With r2SCAN meta-GGA, we obtain for BaZn (Pnma) (remark: doubtful: it includes the strain energy of another functional's geometry) a formation energy from the elements of -0.2 eV per atom. Calculations on CuAuAl2Se4 (I-42m) with r2SCAN meta-GGA yield a CBM effective mass of 0.13 mₑ. Calculations on LiTiO(PO4) (Pnma) with r2SCAN meta-GGA yield an isochoric specific heat capacity (298 K) of 0.803 J/g·K. Calculations on Mn2VS4 (P-1) (at 300 K) with r2SCAN meta-GGA yield a frequency at 50% cumulative lattice thermal conductivity of 60 1/cm and a frequency at 90% cumulative lattice thermal conductivity of 143 1/cm. With HSE06 + spin-orbit coupling, we obtain for the CdxZn1−xO (x = 0.125)–zinc oxide heterointerface grown on ZnO(0001) a conduction band offset (ZnO relative to Cd0.125Zn0.875O) of 0.277 eV, a theoretical band gap E_g of Cd0.125Zn0.875O of 2.120 eV and a theoretical band gap E_g of ZnO of 2.472 eV. With PBEsol+U, we obtain for MgCrF6 (R-3) a highest LO frequency of the IR-active modes of 711 1/cm. With r2SCAN meta-GGA, we obtain for Ti4CrBi2 (I4/mcm) a plasma frequency of 1.64 eV, an RMS Fermi velocity of 2.92 ×10⁵ m/s, a ρλ of 57.2 ×10⁻¹⁶ Ω m², a minimum unscreened plasma frequency of 1.17 eV, a maximum plasma frequency of 2.32 eV and a ρλ along the most favorable axis of 28.5 ×10⁻¹⁶ Ω m². With HSE06 hybrid DFT, we obtain for amorphous Ge27Si14Ga7S45.2Se6.8 (remark: a learned potential made the glass) a theoretical band gap excluding tail states of 2.244 eV. With a fit to the RPA's screening (on r2SCAN's bands), we obtain for Na3Li3As2 (Cmce) a range-separation parameter of 1.04 Å⁻¹. Calculations on Fe4Zn5 (I4/mmm) with r2SCAN meta-GGA yield a principal EFG component V_zz at the Fe site of -2.57 ×10²¹ V/m² and an asymmetry parameter of the electric field gradient at Fe of 0.62. With r2SCAN meta-GGA, we obtain for Y2Mn3FeGe4 (P-4m2) a principal EFG component V_zz at the Y site of -1.44 ×10²¹ V/m², an asymmetry parameter of the electric field gradient at Y of 0.17, a principal EFG component V_zz at the Fe site of 1.46 ×10²¹ V/m² and an asymmetry parameter of the electric field gradient at Fe of 0.00. With HSEsol, we obtain for GdRh2Si2 (I4/mmm) a formation energy from the elements of -1.3 eV per atom. With r2SCAN+rVV10, we obtain for La3InTe6 (Cmc21) a V/N of 37 Å^3/atom. With r2SCAN meta-GGA, we obtain for LaNi2Cu9 (I4_1/amd) a real relative permittivity (n² − k²) at 633 nm of -8.5 and an imaginary part of the dielectric function at 633 nm of 20. Calculations on Cu4(NH3)(CN2)2 (P6_3mc) with r2SCAN meta-GGA yield a K/G of 2.80, a longitudinal wave velocity of 4.14 km s⁻¹, a transverse elastic wave velocity v_t of 2.03 km s⁻¹, an average speed of sound of 2.28 km s⁻¹, a Debye characteristic temperature of 309 K and a minimum lattice contribution to the thermal conductivity of 0.94 W/(m K). With r2SCAN meta-GGA, we obtain for AgTaWO6 (R3) (at 600 K) a cutoff frequency for 50% of the phonon heat transport in 100 nm grains of 112 1/cm and a cutoff frequency for 90% of the phonon heat transport in 100 nm grains of 358 1/cm. Calculations on NbW4Mo (C2/m) (at p = 4 GPa) with GGA-PBEsol yield a lowest optical phonon frequency at Γ (imaginary shown as negative) of 152.5 1/cm. Calculations on Ag5Zn2Al (Pbam) with r2SCAN meta-GGA yield an Ag–Al nearest-neighbor distance of 2.70 Å and an Ag–Zn nearest-neighbor distance of 2.76 Å. Calculations on SrPtBi (F-43m) with r2SCAN meta-GGA yield a V/N of 28 Å^3/atom. With HSE06 hybrid DFT, we obtain for PbMnO3 (P2/c) a theoretical band gap in one spin channel of 1.85 eV. With GGA-PBEsol, we obtain for Al6P4AsSb (P3m1) a B_0 of 77 GPa. Calculations on C5H8N6OS2 (P-1) with HSE06 hybrid DFT yield a theoretical electronic band gap of 3.1 eV. Calculations on NbMnP (Pnma) with r2SCAN meta-GGA yield a percentage lattice strain Δa/a at 1% volume dilatation of 0.29, a percentage b-axis strain at 1% volumetric strain of 0.27 and a percent c-axis strain at 1% volumetric strain of 0.44. Calculations on La2CoCuGa (P2_1/m) with r2SCAN meta-GGA yield a logarithmic volume derivative of the magnetic moment of 1.18 and a bulk modulus of elasticity of 43.0 GPa. Calculations on TaW2Mo5 (I4/mmm) with HISS yield a lowest optical phonon frequency at Γ (imaginary shown as negative) of 126.3 1/cm. With r2SCAN+rVV10, we obtain for CaCm2Te4 (P2/m) an occupied Te 5p band center relative to the valence band maximum of -1.89 eV. With DD-r2SCANH, we obtain for CaO3 (Aea2) a theoretical minimum vertical band gap of 6.658 eV. With r2SCAN meta-GGA, we obtain for ZrRuZn2 (Pmmn) a plasma frequency of 4.01 eV, an RMS Fermi velocity of 4.17 ×10⁵ m/s, a ρλ of 13.9 ×10⁻¹⁶ Ω m², a minimum unscreened plasma frequency of 3.51 eV, a maximum plasma frequency of 4.64 eV and a ρλ along the most favorable axis of 10.7 ×10⁻¹⁶ Ω m². With r2SCAN+rVV10, we obtain for SrLaAgSe3 (Cmcm) (remark: elastically unstable) a 44 component of the elastic stiffness tensor in Voigt notation of -2.7 GPa, a 55 component of the elastic stiffness tensor in Voigt notation of 25.8 GPa and a 66 component of the elastic stiffness tensor in Voigt notation of 32.9 GPa. With r2SCAN+rVV10, we obtain for CuN4S4Cl2 (Pnma) an average QTAIM charge of Cu of 1.03 e, an average QTAIM charge of N of -1.43 e, an average QTAIM charge of S of 1.43 e and an average QTAIM charge of Cl of -0.52 e. Calculations on amorphous Si21Sb13Te66 with r2SCAN+rVV10 (remark: a learned potential made the glass) yield a clamped-ion relative permittivity of 12.1 and a static permittivity ε_s of 20.1. Calculations on Ni4RhPt (P4/mmm) with r2SCAN meta-GGA yield a V/N of 12 Å^3/atom.